Y2Ni4ZnSi3 [P-4m2] by r2SCAN -> computed E_g 0.0 eV
Cu(NO3)2 [P-1] by HSE06 -> largest unsigned sphere-projected magnetic moment among copper sites 0.77 Bohr magnetons
TlTi2(PO4)3 [R-3c] by r2SCAN -> Tl c-axis RMS displacement at 298 K 0.096 Å, rms thermal displacement of Tl atoms normal to the c axis at 298 K 0.186 Å, Ti c-axis RMS displacement at 298 K 0.061 Å, rms thermal displacement of Ti atoms normal to the c axis at 298 K 0.068 Å, P c-axis RMS displacement at 298 K 0.064 Å, rms thermal displacement of P atoms normal to the c axis at 298 K 0.067 Å
Zr7NbC8 [Fm-3m] by r2SCAN -> elongation of the Wulff shape 1, Wulff shape flatness 1, percentage area of the main crystallographic form in the equilibrium habit 100 %, average surface energy γ_avg of the Wulff particle 1.655 J m-2, formation energy at a particle size of 5 nm -0.772 eV/atom, particle sphericity from the Wulff construction 0.81
Hf2AgZn2 [P4/mbm] by r2SCAN -> elastic stiffness constant C11 193 GPa, elastic stiffness constant C12 84.5 GPa, elastic stiffness constant C13 106 GPa, elastic stiffness constant C33 151 GPa, elastic stiffness constant C44 96.9 GPa, elastic stiffness constant C66 70.1 GPa
BaPr2FeS5 [I4/mcm] by r2SCAN -> in-plane electron effective mass m*_ab 11 mₑ, effective mass of electrons along the crystallographic c axis 2.2 mₑ
Li2Sc2ZrSe6 [C2/m] by r2SCAN -> energy above the convex hull 8 meV atom⁻¹, cohesive energy of the solid 4.67 eV/atom, density ρ 4.48 g/cm3
SrCuZn2Al [Imm2] by r2SCAN -> atomic volume 20 Å³ per atom
Ca4Ag3Au [Pmm2] by r2SCAN -> CIELAB lightness 84, CIELAB a* 0.00, colour coordinate b* 1, metric chroma C*_ab 1
Ni4PdAlP [P4/mmm], (001) slab, outermost layer PdAl, subsurface 2 Ni and, on the other side, outermost layer 2 Ni, subsurface P by r2SCAN -> γ_avg 2.00 J m-2, mean tensile surface stress averaged over in-plane directions 2.3 N/m
a-N14Si86 (density 2.564 g/cm³) by r2SCAN+rVV10 (remark: a learned potential made the glass) -> p 2.9 GPa
monolayer BiOBr in contact with Ir(100) by r2SCAN+rVV10 -> work per unit area to rigidly separate the interface 0.789 J m-2, vertical distance between the monolayer and the surface 2.57 Å, WF of the contact 5.74 eV, vacuum level (VL) shift due to the added sheet -1.17 eV